First-principles data

According to MACE-MPA-0 (machine-learned potential), CoCu5Al6 (C2/m) (remark: doubtful: it relaxed to a cell whose proportions differ from the given one's by over 8%) has a volume of the conventional unit cell (Z = 2) of 311.0 Å³ and a volume per atom of 12.96 Å³.
At the r²SCAN level, rhombohedral InHfS2 (R-3m, no. 166) shows a volume of the conventional unit cell (hexagonal axes) of 288.4 Å³ and a number of atoms in the cell of 12.
At the GGA-PBEsol level, monoclinic TaNbMo2 (P2/m, no. 10) shows a volume of the conventional unit cell of 65.26 Å³, a number of formula units Z of 1 and a volume per atom of 16.32 Å³.
At the r2SCAN+rVV10 level, triclinic Cs2Rh3Nb3Te12 (P1, no. 1) shows a volume of the conventional unit cell (20 atoms) of 680.8 Å³.